r²SCAN gives ScAu3 (Pmmn) (remark: metallic, and in good metals electrons carry most of the heat) a Wiedemann–Franz electronic thermal conductivity at 300 K of 51 W/(m·K), a B/G of 3.34, a longitudinal speed of sound of 3.58 km s⁻¹, a transverse wave speed cT of 1.66 km s⁻¹, an average speed of sound of 1.86 km s⁻¹, a Debye characteristic temperature of 212 K and a lower limit of lattice thermal conductivity of 0.56 W/(m·K).
r²SCAN gives CaIr2ZnSi (P4/nmm) a L* (CIELAB colour) of 80, a colour parameter a* of -3, a b* of 6 and a CIE 1976 a,b chroma of 7.
r²SCAN predicts that AuAg8 (I4/mmm) (+0.5% biaxial strain in the (001) plane) has a strain perpendicular to the (001) plane of -0.737 %.
r2SCAN+rVV10 gives Tl4Ta2S11 (P-1) an effective mass of electrons of 3.90 mₑ.
AMSET without the carriers' screening of phonons (r2SCAN's bands fitted to HSE06's, with spin-orbit coupling) predicts that rock-salt lead(II) telluride (Fm-3m) has an AMSET-calculated mobility at 600 K for an electron concentration of 10¹⁹ cm⁻³ of 338 cm²/Vs.
HSEsol gives chalcopyrite copper aluminum telluride a ΔEf of -0.49 eV atom⁻¹.
r²SCAN predicts that MgZrF6 (P21/c) has a total magnetic moment per atom of 0.00 μ_B/atom.
r²SCAN predicts that K3CmSb2O6 (P-3m1) has an in-plane electron effective mass m*ab of 0.70 mₑ and an electron effective mass along the c axis of 1.1 mₑ.
PBEsol+U predicts that InRh5S8 (F-43m) (remark: without LO-TO splitting) has a highest-frequency Γ mode without LO–TO splitting of 400 cm-1.
r2SCAN+rVV10 with HSE06 band edges gives Pa-3 SrN2O6(100) on F-43m AlAs(100) a barrier height for holes going from SrN2O6 to AlAs of -4.40 eV and a barrier height for electrons going from AlAs to SrN2O6 of -0.597 eV.
GGA-PBEsol predicts that a neutral As vacancy (site 2 of 7) in In3Al5PAs7 (Pm) (32-atom cell) has a calculated largest gap near EF of 0.207 eV and a calculated HOMO-LUMO gap of 0.000 eV.
r²SCAN predicts that Li4NiCuGa2 (P-4m2) has a ΔEf of -0.26 eV atom⁻¹.
r²SCAN predicts that LaAg6In6 (Immm) has an absorption cross section per unit volume of a small sphere in water from 400 to 700 nm of 14 μm²/μm³ and an absorption cross section per unit volume of a small sphere in water from 700 to 1350 nm of 3.3 μm²/μm³.
HSE predicts that Ra2ZrSi2O8 (P-3) has a calculated energy band gap of 5.53 eV.
r2SCAN+rVV10 predicts that I4/mmm BaO2(001) on Pnma La2TiO5(001) has a W_sep of 1.10 J m⁻², a smallest cross-interface atomic separation of 2.21 angstrom and an interface dipole of 0.12 eV.
r2SCAN+rVV10 with HSE06 band edges predicts that antisite strontium on the zinc sublattice (Sr_Zn) in Sr2ZnSbP (P21/m) (in the growth that favours it most) has a formation energy for EF in the middle of the band gap of 1.60 eV.
r²SCAN gives NbWMo4 (C2/m) a DOS at EF with SOC of 0.47 per eV per atom.
r2SCAN+rVV10 predicts that monolayer Bi2Se3 on Pt(110) (remark: the sheet didn't stay whole) has an ideal work of separation (unrelaxed) of 2.219 J m⁻², an interfacial spacing of 1.934 angstrom, a contact work function of 5.443 eV and a vacuum level (VL) shift due to the added sheet of -0.495 eV.
r2SCAN+rVV10 predicts that ordered Cs1.5Li0.5CuBr4 (P-3m1) has a Cu atomic magnetic moment μ(Cu) of 0.48 μ_B.
r2SCAN+rVV10 with HSE06 band edges predicts that substitutional arsenic on the germanium site (As_Ge) in Sc2GeTe4 (C2/m) (remark: further charges may be stable) has a (+/−) level relative to the valence band maximum of 0.57 eV and a (+/−) level's depth below the conduction band minimum of 0.23 eV.
r2SCAN+rVV10 gives MnTiS4 (P2/m) a volume of 19.2 Å^3/atom.
r²SCAN gives SrMgRh (P-62m) a density of states at the Fermi level of 0.52 per eV per atom.
HSE gives Cs3Pb2PaTe6 (C2/m) a calculated energy band gap of 1.99 eV.
r2SCAN+rVV10 predicts that KBaSbS4 (P21/m) has an effective hole mass parallel to b of 0.28 mₑ and a hole mass along the a-axis of 40 mₑ.